DFT results

r2SCAN predicts that Ti4VCo3 [Pmmm] has a Ti 3d electron count per atom (filled states) of 3.0, a barycentre of the filled part of the Ti 3d band referenced to the Fermi energy of -2.05 eV, a V 3d electron count per atom (filled states) of 4.0, a barycentre of the filled part of the V 3d band referenced to the Fermi energy of -1.62 eV, a Co 3d electron count per atom (filled states) of 7.8 and a barycentre of the filled part of the Co 3d band referenced to the Fermi energy of -2.51 eV.

r2SCAN+U predicts that BaCuCo2F8 [P-1] has a F 2p electron count per atom (filled states) of 5.8 and a mean energy of the filled fluorine 2p states measured from the valence band edge of -3.84 eV.

r2SCAN gives InNi3N [Pm-3m] a Ni 3d electron count per atom (filled states) of 8.8, a barycentre of the filled part of the Ni 3d band referenced to the Fermi energy of -2.08 eV, an In 5s electron count per atom (filled states) of 1.2, a barycentre of the filled part of the In 5s band referenced to the Fermi energy of -7.26 eV, an In 5p electron count per atom (filled states) of 2.4 and a barycentre of the filled part of the In 5p band referenced to the Fermi energy of -4.04 eV.

r2SCAN+rVV10 gives C7H6ClN5 [P2_1/c] a C 2p electron count per atom (filled states) of 2.7, a mean energy of the filled carbon 2p states measured from the valence band edge of -4.94 eV, a H 1s electron count per atom (filled states) of 0.6, a mean energy of the filled hydrogen 1s states measured from the valence band edge of -6.20 eV, a N 2p electron count per atom (filled states) of 3.4 and a mean energy of the filled nitrogen 2p states measured from the valence band edge of -4.89 eV.

r2SCAN+U predicts that PaCu2F8 [Fmm2] has a F 2p electron count per atom (filled states) of 5.5 and a mean energy of the filled fluorine 2p states measured from the valence band edge of -5.69 eV.

r2SCAN gives Zr2Ru5AlB2 [P4/mbm] a Zr 4d electron count per atom (filled states) of 2.8, a barycentre of the filled part of the Zr 4d band referenced to the Fermi energy of -2.62 eV, a Ru 4d electron count per atom (filled states) of 7.3, a barycentre of the filled part of the Ru 4d band referenced to the Fermi energy of -2.48 eV, an Al 3p electron count per atom (filled states) of 2.2 and a barycentre of the filled part of the Al 3p band referenced to the Fermi energy of -3.01 eV.

r2SCAN gives Ni6YGe4 [P-6m2] a Ge 4p electron count per atom (filled states) of 3.1 and a barycentre of the filled part of the Ge 4p band referenced to the Fermi energy of -4.23 eV.

r2SCAN+rVV10 gives SrAsS3 [P1] an As 4s electron count per atom (filled states) of 1.6, a mean energy of the filled arsenic 4s states measured from the valence band edge of -11.57 eV, an As 4p electron count per atom (filled states) of 2.8, a S 3p electron count per atom (filled states) of 4.8 and a mean energy of the filled sulfur 3p states measured from the valence band edge of -2.02 eV.

r2SCAN predicts that SrCaAg [I4mm] has an Ag 4d electron count per atom (filled states) of 9.9 and a barycentre of the filled part of the Ag 4d band referenced to the Fermi energy of -4.94 eV.

r2SCAN+rVV10 predicts that RhCrCs2S4 [C2/c] has a Cs 5p electron count per atom (filled states) of 6.0, a mean energy of the filled cesium 5p states measured from the valence band edge of -8.83 eV, a Cr 3d electron count per atom (filled states) of 5.1, a mean energy of the filled chromium 3d states measured from the valence band edge of -3.03 eV, a Rh 4d electron count per atom (filled states) of 8.0 and a mean energy of the filled rhodium 4d states measured from the valence band edge of -2.94 eV.

r2SCAN gives Cu4TlS3 [P4/mmm] a Tl 6s electron count per atom (filled states) of 1.9, a barycentre of the filled part of the Tl 6s band referenced to the Fermi energy of -5.08 eV, a Tl 6p electron count per atom (filled states) of 0.9, a Cu 3d electron count per atom (filled states) of 9.7, a barycentre of the filled part of the Cu 3d band referenced to the Fermi energy of -2.42 eV and a S 3p electron count per atom (filled states) of 4.9.

r2SCAN gives Am8Sb3O8 [C2/m] an Am 6d electron count per atom (filled states) of 1.5, a barycentre of the filled part of the Am 6d band referenced to the Fermi energy of -4.00 eV, an Am 5f electron count per atom (filled states) of 6.4, a barycentre of the filled part of the Am 5f band referenced to the Fermi energy of -0.83 eV, a Sb 5s electron count per atom (filled states) of 1.5 and a barycentre of the filled part of the Sb 5s band referenced to the Fermi energy of -8.76 eV.

r2SCAN+rVV10 gives C15H19NO2S [P-1] a N 2p electron count per atom (filled states) of 3.4, a mean energy of the filled nitrogen 2p states measured from the valence band edge of -3.74 eV, a S 3p electron count per atom (filled states) of 1.6 and a mean energy of the filled sulfur 3p states measured from the valence band edge of -7.16 eV.

r2SCAN predicts that Zn3MgSe4 [P-43m] has a Zn 3d electron count per atom (filled states) of 10, a mean energy of the filled zinc 3d states measured from the valence band edge of -6.18 eV, a Se 4p electron count per atom (filled states) of 5.2 and a mean energy of the filled selenium 4p states measured from the valence band edge of -2.14 eV.

r2SCAN predicts that SnCo5Sc2B2 [P4/mbm] has a Sc 3d electron count per atom (filled states) of 1.9, a barycentre of the filled part of the Sc 3d band referenced to the Fermi energy of -2.51 eV, a Co 3d electron count per atom (filled states) of 7.9, a barycentre of the filled part of the Co 3d band referenced to the Fermi energy of -2.10 eV, a Sn 5s electron count per atom (filled states) of 1.3 and a barycentre of the filled part of the Sn 5s band referenced to the Fermi energy of -8.67 eV.

r2SCAN predicts that PaRb2F6 [P4_2/mnm] has a F 2p electron count per atom (filled states) of 5.5 and a mean energy of the filled fluorine 2p states measured from the valence band edge of -6.44 eV.

r2SCAN+rVV10 predicts that Ba4N2IBr [R-3m] has a Br 4p electron count per atom (filled states) of 5.7 and a mean energy of the filled bromine 4p states measured from the valence band edge of -4.22 eV.

r2SCAN predicts that Nb4Mn3Ru [Pmmm] has a Nb 4d electron count per atom (filled states) of 4.2, a barycentre of the filled part of the Nb 4d band referenced to the Fermi energy of -3.13 eV, a Mn 3d electron count per atom (filled states) of 5.9, a barycentre of the filled part of the Mn 3d band referenced to the Fermi energy of -2.14 eV, a Ru 4d electron count per atom (filled states) of 7.2 and a barycentre of the filled part of the Ru 4d band referenced to the Fermi energy of -3.65 eV.

r2SCAN+rVV10 gives PbIn2ThBr8 [P2/m] a Pb 6s electron count per atom (filled states) of 2.0, a mean energy of the filled lead 6s states measured from the valence band edge of -7.45 eV, a Pb 6p electron count per atom (filled states) of 1.3, an In 5s electron count per atom (filled states) of 1.9, a mean energy of the filled indium 5s states measured from the valence band edge of -2.32 eV and an In 5p electron count per atom (filled states) of 0.8.

r2SCAN predicts that LaAu2GaAl4 [P4/nmm] has a La 5d electron count per atom (filled states) of 2.2, a barycentre of the filled part of the La 5d band referenced to the Fermi energy of -2.46 eV, a La 4f electron count per atom (filled states) of 0.2, a barycentre of the filled part of the La 4f band referenced to the Fermi energy of -1.67 eV, an Au 5d electron count per atom (filled states) of 9.5 and a barycentre of the filled part of the Au 5d band referenced to the Fermi energy of -6.01 eV.

r2SCAN gives Pt4MgY [F-43m] an Y 4d electron count per atom (filled states) of 2.2, a barycentre of the filled part of the Y 4d band referenced to the Fermi energy of -3.06 eV, a Pt 5d electron count per atom (filled states) of 9.0 and a barycentre of the filled part of the Pt 5d band referenced to the Fermi energy of -3.53 eV.

r2SCAN+U predicts that Fe3Ni2P6TeO24 [R3] has a Te 5s electron count per atom (filled states) of 1.3, a mean energy of the filled tellurium 5s states measured from the valence band edge of -9.67 eV, a Te 5p electron count per atom (filled states) of 1.6, a mean energy of the filled tellurium 5p states measured from the valence band edge of -7.50 eV, an O 2p electron count per atom (filled states) of 5.0 and a mean energy of the filled oxygen 2p states measured from the valence band edge of -3.77 eV.

r2SCAN gives Ga2Cu2Zr [I4/mmm] a Zr 4d electron count per atom (filled states) of 3.0, a barycentre of the filled part of the Zr 4d band referenced to the Fermi energy of -1.82 eV, a Cu 3d electron count per atom (filled states) of 9.7, a barycentre of the filled part of the Cu 3d band referenced to the Fermi energy of -3.34 eV, a Ga 4s electron count per atom (filled states) of 1.1 and a barycentre of the filled part of the Ga 4s band referenced to the Fermi energy of -7.18 eV.

r2SCAN gives BiP3O9 [C222_1] an O 2p electron count per atom (filled states) of 5.0 and a mean energy of the filled oxygen 2p states measured from the valence band edge of -2.87 eV.